{"compound": "cubic Ra2YIrO6", "space_group": "Fm-3m, No. 225", "method": "r²SCAN", "convex hull distance ΔE_hull [meV per atom]": 0.0, "cohesive energy E_c [eV atom⁻¹]": 5.68, "density of states at the Fermi level [per eV per atom]": 0.30, "bare electronic specific heat coefficient γ [mJ/(mol K²)]": 7.1, "mass per unit volume [g/cm3]": 9.16, "spin-orbit-corrected formation energy per atom [eV atom⁻¹]": -2.570}
{"compound": "monoclinic Ba8Rh2Pt", "space_group": "C2/m, No. 12", "method": "r2SCAN+rVV10", "convex hull distance ΔE_hull [meV per atom]": 40, "cohesive energy E_c [eV atom⁻¹]": 3.52, "density of states at the Fermi level [per eV per atom]": 0.68, "bare electronic specific heat coefficient γ [mJ/(mol K²)]": 17.6, "mass per unit volume [g/cm3]": 4.89, "spin-orbit-corrected formation energy per atom [eV atom⁻¹]": -0.266}
{"compound": "orthorhombic LaAu3Ga3", "space_group": "Pmmn, No. 59", "method": "r²SCAN", "convex hull distance ΔE_hull [meV per atom]": 0.0, "cohesive energy E_c [eV atom⁻¹]": 3.86, "density of states at the Fermi level [per eV per atom]": 0.30, "bare electronic specific heat coefficient γ [mJ/(mol K²)]": 4.97, "mass per unit volume [g/cm3]": 11.32, "spin-orbit-corrected formation energy per atom [eV atom⁻¹]": -0.632}
{"compound": "rhombohedral Cu3Cr9Se16", "space_group": "R3m, No. 160", "method": "r²SCAN", "convex hull distance ΔE_hull [meV per atom]": 8, "cohesive energy E_c [eV atom⁻¹]": 3.72, "density of states at the Fermi level [per eV per atom]": 0.27, "bare electronic specific heat coefficient γ [mJ/(mol K²)]": 17.6, "mass per unit volume [g/cm3]": 5.63}
{"compound": "MoCoP", "space_group": "P21/m", "method": "r²SCAN", "convex hull distance ΔE_hull [meV per atom]": 13, "cohesive energy E_c [eV atom⁻¹]": 5.12, "density of states at the Fermi level [per eV per atom]": 0.39, "bare electronic specific heat coefficient γ [mJ/(mol K²)]": 2.79, "mass per unit volume [g/cm3]": 8.60}
{"compound": "orthorhombic LiNdP4N8", "space_group": "Pnma, No. 62", "method": "r²SCAN", "molar heat capacity at constant volume at 50 K [J/(mol K)]": 18, "molar heat capacity at constant volume at 100 K [J/(mol K)]": 57, "molar heat capacity at constant volume at 200 K [J/(mol K)]": 137, "molar heat capacity at constant volume at 298 K [J/(mol K)]": 199, "molar heat capacity at constant volume at 600 K [J/(mol K)]": 290, "molar heat capacity at constant volume at 1000 K [J/(mol K)]": 325}
{"compound": "Ir2RhAl8", "system": "(001) film, about 11 Å thick (on the ordered crystal's own axes), with Pt for the outermost Al", "method": "PBEsol+DMFT", "γ_el [mJ/(mol K²)]": 16.31}
{"compound": "tetragonal Hf5MnRu4", "space_group": "P4/mmm, No. 123", "method": "r²SCAN", "convex hull distance ΔE_hull [meV per atom]": 28, "cohesive energy E_c [eV atom⁻¹]": 6.71, "density of states at the Fermi level [per eV per atom]": 0.31, "bare electronic specific heat coefficient γ [mJ/(mol K²)]": 7.3, "mass per unit volume [g/cm3]": 13.53, "spin-orbit-corrected formation energy per atom [eV atom⁻¹]": -0.702}